With r²SCAN, we obtain for TaRhSn (F-43m) a largest component of the Pockels tensor of 2.20 pm/V, a largest product of the cubed refractive index and the Pockels coefficient of 173 pm/V, a maximum n³r/ε with ε along the applied field of 6.48 pm/V and a real part of the refractive index of 4.281.
Calculations on BaAgB3S6 (Cc) with r²SCAN yield a largest component of the Pockels tensor of 3.72 pm/V, a largest product of the cubed refractive index and the Pockels coefficient of 30.1 pm/V and a maximum n³r/ε with ε along the applied field of 4.48 pm/V.
Calculations on MgGeN2 (I-42d) with r²SCAN yield a largest component of the Pockels tensor of 0.25 pm/V, a largest product of the cubed refractive index and the Pockels coefficient of 2.46 pm/V and a maximum n³r/ε with ε along the applied field of 0.25 pm/V.
With r²SCAN and r²SCAN+rVV10, we obtain for SnO (Pmn2_1) a largest component of the Pockels tensor of 2.53 pm/V, a largest product of the cubed refractive index and the Pockels coefficient of 36.0 pm/V and a maximum n³r/ε with ε along the applied field of 3.36 pm/V.
Calculations on BaAg2GeS4 (I222) with r²SCAN yield a largest component of the Pockels tensor of 4.52 pm/V, a largest product of the cubed refractive index and the Pockels coefficient of 63.4 pm/V and a maximum n³r/ε with ε along the applied field of 5.48 pm/V.
With r²SCAN and r²SCAN+rVV10, we obtain for Sr4BiNTe (I4mm) a largest component of the Pockels tensor of 2.83 pm/V, a largest product of the cubed refractive index and the Pockels coefficient of 57.0 pm/V and a maximum n³r/ε with ε along the applied field of 3.77 pm/V.
Calculations on La2Se2S (Cmc2_1) with r²SCAN and r²SCAN+rVV10 yield a largest component of the Pockels tensor of 3.39 pm/V, a largest product of the cubed refractive index and the Pockels coefficient of 65.2 pm/V and a maximum n³r/ε with ε along the applied field of 3.71 pm/V.
With r²SCAN, we obtain for enargite-type Cu3PS4 a largest component of the Pockels tensor of 2.02 pm/V, a largest product of the cubed refractive index and the Pockels coefficient of 54.3 pm/V and a maximum n³r/ε with ε along the applied field of 5.33 pm/V.
With r²SCAN, we obtain for La3AuSnS7 (P63) a largest component of the Pockels tensor of 0.94 pm/V, a largest product of the cubed refractive index and the Pockels coefficient of 17.3 pm/V and a maximum n³r/ε with ε along the applied field of 1.01 pm/V.
With r²SCAN and r²SCAN+rVV10, we obtain for ZnN2H4Te (P21) a largest component of the Pockels tensor of 1.64 pm/V, a largest product of the cubed refractive index and the Pockels coefficient of 19.3 pm/V and a maximum n³r/ε with ε along the applied field of 2.89 pm/V.
With r²SCAN, we obtain for Ti2FeNiSb2 (R3m) a largest component of the Pockels tensor of 2.38 pm/V, a largest product of the cubed refractive index and the Pockels coefficient of 219 pm/V and a maximum n³r/ε with ε along the applied field of 7.01 pm/V.
Calculations on Sr2ZnAsP (Cmc2_1) with r²SCAN and r²SCAN+rVV10 yield a largest component of the Pockels tensor of 0.84 pm/V, a largest product of the cubed refractive index and the Pockels coefficient of 21.3 pm/V and a maximum n³r/ε with ε along the applied field of 1.26 pm/V.